Q: What does self-consistent phonons (a learned potential corrected by r²SCAN+rVV10, on DFT's structure as the potential relaxed it when warm) give for Li5Nb5Rh5Tl2In3 [R3m] (temperature: 300)?
A: The F_vib(300 K, SCPH, r2SCAN-corrected MLIP) is -4.4 meV/atom, the SCPH phonon entropy Sph(300 K) from an ML potential with an r²SCAN correction is 582 J/(mol K), the SCPH stabilisation temperature with a machine-learned force field corrected to the r2SCAN level is 0.0 K and the σ^A (300 K, SCPH, r2SCAN-corrected MLIP, no zero-point motion) is 0.15.

Task: estimate the r2SCAN meta-GGA result for NbFe [R-3m].
Answer: energy above the ground-state hull 5 meV/atom, cohesive energy of the solid 5.57 eV atom⁻¹, density of states at the Fermi energy 0.76 per eV per atom, bare Sommerfeld coefficient 3.60 mJ/(mol K²) and ρ 8.37 g/cm³

Task: estimate the r²SCAN+rVV10 result for ZrTiS₄ [P2/m, #10].
Answer: phonon entropy Sph(50 K) 15.0 J/(mol K), phonon entropy Sph(100 K) 48.0 J/(mol K), phonon entropy Sph(200 K) 114.6 J/(mol K), phonon entropy Sph(298 K) 165.6 J/(mol K), phonon entropy Sph(600 K) 264.0 J/(mol K) and phonon entropy Sph(1000 K) 339.6 J/(mol K)

Q: What does r2SCAN meta-GGA give for VPt12Al3 [P4/mmm]?
A: The energy above the ground-state hull is 3 meV/atom, the cohesive energy of the solid is 5.91 eV atom⁻¹, the density of states at the Fermi energy is 0.63 per eV per atom, the bare Sommerfeld coefficient is 23.8 mJ/(mol K²), the ρ is 17.43 g/cm³ and the ΔEf with SOC is -0.663 eV atom⁻¹.

Q: What does r2SCAN meta-GGA give for LaIr₆Ge₆ [P6/mmm, #191]?
A: The energy above the ground-state hull is 203 meV/atom, the cohesive energy of the solid is 5.72 eV atom⁻¹, the density of states at the Fermi energy is 0.24 per eV per atom, the bare Sommerfeld coefficient is 7.4 mJ/(mol K²), the ρ is 13.47 g/cm³ and the ΔEf with SOC is -0.310 eV atom⁻¹.

Task: estimate the PBEsol+DMFT result for Zr4Fe2IrRh [P4/mmm].
Answer: coefficient of the T-linear term in the electronic heat capacity 41.176 mJ/(mol K²)

Q: What does r²SCAN+rVV10 give for amorphous B52Si48 oxide (remark: a learned potential made the glass)?
A: The phonon entropy at room temperature is 1.65 k_B per atom and the zero point energy EZP is 117 meV/atom.

When CaSO4 (P6422) is measured, the heat capacity is 99.6 J/(mol K) (soluble β, 298.15 K).
Task: estimate the r2SCAN meta-GGA result for gamma-calcium sulfate (CaSO4) [P6₄22, #181].
Answer: constant-volume heat capacity (Cv, 50 K) 18.0 J/(mol K), constant-volume heat capacity (Cv, 100 K) 47.4 J/(mol K), constant-volume heat capacity (Cv, 200 K) 79.2 J/(mol K), constant-volume heat capacity (Cv, 298 K) 98.4 J/(mol K), constant-volume heat capacity (Cv, 600 K) 128.4 J/(mol K) and constant-volume heat capacity (Cv, 1000 K) 141.0 J/(mol K)

Q: What does r2SCAN meta-GGA give for ZrTi₂Ni₂Pd₂As₄ [Pm, #6]?
A: The energy above the ground-state hull is 50 meV/atom, the cohesive energy of the solid is 4.77 eV atom⁻¹, the density of states at the Fermi energy is 0.13 per eV per atom, the bare Sommerfeld coefficient is 3.5 mJ/(mol K²) and the ρ is 7.62 g/cm³.

Task: estimate the r2SCAN meta-GGA result for Ca₃PtGa₃Ge₂ [P6̄2m, #189].
Answer: energy above the ground-state hull 0.0 meV/atom, cohesive energy of the solid 3.89 eV atom⁻¹, density of states at the Fermi energy 0.26 per eV per atom, bare Sommerfeld coefficient 5.49 mJ/(mol K²), ρ 6.14 g/cm³ and ΔEf with SOC -0.753 eV atom⁻¹

Q: What does r2SCAN meta-GGA give for Pt₃Ge₄ [R3̄m, #166]?
A: The energy above the ground-state hull is 54 meV/atom, the cohesive energy of the solid is 5.02 eV atom⁻¹, the density of states at the Fermi energy is 0.29 per eV per atom, the bare Sommerfeld coefficient is 4.76 mJ/(mol K²), the ρ is 11.77 g/cm³ and the ΔEf with SOC is -0.352 eV atom⁻¹.

Task: estimate the PBEsol+DMFT result for Co₂PdCu₂ [C2/m, #12].
Answer: coefficient of the T-linear term in the electronic heat capacity 99.60 mJ/(mol K²)

Q: What does r2SCAN meta-GGA give for Ce₃NdY₂N₆ [C2/m, #12]?
A: The energy above the ground-state hull is 16 meV/atom, the density of states at the Fermi energy is 0.52 per eV per atom, the bare Sommerfeld coefficient is 14.8 mJ/(mol K²), the ρ is 7.19 g/cm³ and the M_tot (excl. Nd 4f) is 0.00 μB per formula unit.

Q: What does r2SCAN meta-GGA give for VWNbRu [F4̄3m, #216]?
A: The frequency of the lowest Γ-point optical mode (negative values denote imaginary frequencies) is 165.0 cm^-1, the mean linear thermal expansivity at room temperature is 6.157 10⁻⁶/K, the thermodynamic Grüneisen parameter γth at room temperature is 1.814, the isobaric heat capacity at room temperature is 95.36 J/(mol K) and the S at 298.15 K is 119.56 J/(mol K).

Q: What does PBEsol+DMFT give for HfRu₂Ga [Immm, #71]?
A: The coefficient of the T-linear term in the electronic heat capacity is 10.080 mJ/(mol K²).

Q: What does r2SCAN meta-GGA give for BaAl4O7 [C2/c]?
A: The constant-volume heat capacity (Cv, 50 K) is 29 J/(mol K), the constant-volume heat capacity (Cv, 100 K) is 77 J/(mol K), the constant-volume heat capacity (Cv, 200 K) is 152 J/(mol K), the constant-volume heat capacity (Cv, 298 K) is 202 J/(mol K), the constant-volume heat capacity (Cv, 600 K) is 265 J/(mol K) and the constant-volume heat capacity (Cv, 1000 K) is 286 J/(mol K).